With r2SCAN, we obtain for tetragonal Ba2LaMg in P4mm a permittivity at 633 nm (ε1) of -5.1 and a permittivity at 633 nm (ε2) of 12. With r2SCAN, we obtain for tetragonal RuPdAl2 in P4/mmm a permittivity at 633 nm (ε1) of 1.6 and a permittivity at 633 nm (ε2) of 21. Calculations on orthorhombic RbZnSbTe3 in Cmcm with r2SCAN+rVV10 yield a permittivity at 633 nm (ε1) of 13 and a permittivity at 633 nm (ε2) of 5.3. With r2SCAN, we obtain for monoclinic Ca2AuGa3 in Cm a permittivity at 633 nm (ε1) of -0.14 and a permittivity at 633 nm (ε2) of 23. Calculations on cubic Hf6AuIn in Pm-3 with r2SCAN yield a permittivity at 633 nm (ε1) of -13 and a permittivity at 633 nm (ε2) of 28. Calculations on tetragonal Mg2CoGa8 in P4/mmm with r2SCAN yield a permittivity at 633 nm (ε1) of -25 and a permittivity at 633 nm (ε2) of 43. With r2SCAN, we obtain for tetragonal Nb5PdPt4 in P4/mmm a permittivity at 633 nm (ε1) of -10 and a permittivity at 633 nm (ε2) of 33. Calculations on tetragonal NdFeSi in P4/nmm with r2SCAN yield a permittivity at 633 nm (ε1) of 0.50 and a permittivity at 633 nm (ε2) of 14. With r2SCAN, we obtain for tetragonal ZrTi2Ga5 in I4/mmm a permittivity at 633 nm (ε1) of 7.7 and a permittivity at 633 nm (ε2) of 26. Calculations on orthorhombic RhGa2Sn in Cmcm with r2SCAN yield a permittivity at 633 nm (ε1) of -1.8 and a permittivity at 633 nm (ε2) of 28. With r2SCAN, we obtain for orthorhombic LaMg4Ga2 in Cmmm a permittivity at 633 nm (ε1) of -7.1 and a permittivity at 633 nm (ε2) of 27. Calculations on tetragonal TiNbMoRh in P4mm with r2SCAN yield a permittivity at 633 nm (ε1) of -8.1 and a permittivity at 633 nm (ε2) of 43.